DFT results

hexagonal HSeY (P$\bar{6}$m2); r²SCAN+D4; net moment: 0.00 μB/atom
tetragonal Br$_{2}$Ca$_{3}$H$_{4}$ (I4/mmm); r²SCAN+rVV10; net moment: 0.00 μB/atom
PdCl2 (P2/m); HSE06+D3; net moment: 0.00 μB/atom
rhombohedral HNaO (R3m); PBE0; net moment: 0.00 μB/atom
NaNi2As2 (I4/mmm); r2SCAN; net moment: 0.00 μB/atom
orthorhombic B$_{4}$Be$_{4}$TiW (Cmmm); r2SCAN; net moment: 0.00 μB/atom
tetragonal InLiRh$_{4}$Ti$_{2}$ (P4/mmm); r2SCAN; net moment: 0.00 μB/atom
monoclinic AsIrMn (P2$_{1}$/m); r2SCAN (remark: the magnetic order is undecided); net moment: 0.00 μB/atom
orthorhombic F$_{6}$FeOV (Cmc2$_{1}$); r²SCAN+rVV10; net moment: 0.00 μB/atom
orthorhombic Cl$_{2}$Hg (Pnma); optB86b-vdW; net moment: 0.00 μB/atom
rhombohedral Ba$_{3}$MoO$_{6}$ (R$\bar{3}$); r2SCAN; net moment: 0.00 μB/atom
orthorhombic CuPbS$_{3}$Y (Cmcm); r²SCAN+rVV10; net moment: 0.00 μB/atom